DFT results

We ran HSE06+D3 on Cs2NaSbCl6 double perovskite in Fm-3m and found that its cell volume V (40 atoms) is 1212 Å³.
We ran DFT-r2SCAN on TmP in Fm-3m and found that its cell volume is 173.4 Å³ and its number of atoms in the cell is 8.
We ran DFT-r2SCAN on LiTl in Fd-3m and found that its unit-cell volume is 348.8 Å³ and its number of atoms in the cell is 16.
When Ba2SrIn4O9 in R32 is calculated with DFT-r2SCAN, the cell volume (hexagonal axes) is 728.4 Å³ and the number of formula units Z is 3.
When Ru2Co2Al7 in C2/m is calculated with MACE-MPA-0 (machine-learned potential) (remark: doubtful: it relaxed to a cell whose proportions differ from the given one's by over 8%), the unit cell volume (22 atoms) is 309.8 Å³.
We ran PET-OMAD-S (machine-learned potential) on ZrCuAl in P-62m and found that its unit cell volume is 145.8 Å³ and its number of atoms in the cell is 9.
When MgNi2In in P6_3/mmc is calculated with DFT (LDA), the cell volume V is 114.9 Å³ and the number of formula units Z is 2.
When NaBeP in P4/nmm is calculated with HSEsol, the unit cell volume (6 atoms) is 92.64 Å³.
We ran PET-OMat-S (machine-learned potential) on SiC in Imm2 and found that its unit-cell volume (Z = 6) is 132.0 Å³.
When Au3Ag2In2Sn3 in Pm is calculated with DFT-PBEsol, the unit cell volume (Z = 1) is 218.1 Å³ and the volume per atom is 21.81 Å³.
We ran DFT-HSE06 on LaH3 in Fm-3m and found that its volume of the conventional unit cell is 171.4 Å³ and its number of formula units Z is 4.
We ran MACE-MPA-0 (machine-learned potential) on CuHg2AlTe4 in Cm and found that its unit cell volume is 522.1 Å³ and its number of atoms in the cell is 16.
We ran PET-MAD-S 1.6 (machine-learned potential) on Hf2TiC3 in Cmmm and found that its unit cell volume is 283.5 Å³ and its number of atoms in the cell is 24.
We ran DFT-r2SCAN on Ti4Co2Ga5 in P2/m and found that its unit cell volume (Z = 1) is 163.3 Å³.
When PbCu3O2Se2 in Fmm2 is calculated with DFT-r2SCAN, the unit cell volume (Z = 4) is 614.8 Å³ and the volume per atom is 19.21 Å³.
When MgGaAlO4 in Imma is calculated with SevenNet-0 (machine-learned potential), the volume of the unit cell is 287.0 Å³ and the number of atoms in the cell is 28.
We ran DFT-r2SCAN on PtAg4Au in C2/m and found that its unit cell volume (Z = 2) is 202.6 Å³.
When ilmenite-type SnMnO3 in R-3 is calculated with DFT (LDA) (remark: not the ground state), the volume of the unit cell (hexagonal axes, 30 atoms) is 350.8 Å³ and the volume per atom is 11.69 Å³.
We ran PBE+U on KNiMo2O8 in P-3m1 and found that its cell volume is 209.0 Å³, its number of formula units Z is 1 and its volume per atom is 17.42 Å³.
We ran optB88-vdW on Pb2SnSSe2 in Imm2 and found that its unit cell volume (Z = 2) is 337.0 Å³.
When CuAu-ordered CuInTe2 is calculated with DFT-r2SCAN, the volume of the unit cell (4 atoms) is 121.4 Å³ and the volume per atom is 30.36 Å³.
When Y2Sb4O8BrCl in I4/mmm is calculated with TPSS, the volume of the conventional unit cell is 508.4 Å³ and the number of formula units Z is 2.
We ran SevenNet-l3i5 (machine-learned potential) on Sr2SnS3 in Immm and found that its volume of the unit cell (Z = 2) is 327.6 Å³ and its volume per atom is 27.30 Å³.
We ran PET-OMAD-S (machine-learned potential) on luzonite-type InGa3As4 and found that its volume of the conventional unit cell is 192.5 Å³ and its number of atoms in the cell is 8.